Crystal, Space group, Theory, Fermi-level density of states [per eV per atom]
Mg3Pd2Ga, P4/mmm, DFT (r2SCAN), 0.30
SrCa2YPd, #123, DFT (r2SCAN), 0.61
CrTi3S8, #166, r2SCAN+rVV10, 0.32
Ba2PdBi6, #164, r2SCAN+rVV10, 0.76
CuAl, #59, DFT (r2SCAN), 0.18
NiPt2In4, #166, DFT (r2SCAN), 0.52
ZnSc2Te4, Fd-3m, r2SCAN+rVV10, 0.033
Zr6Cu5Al, #71, DFT (r2SCAN), 0.71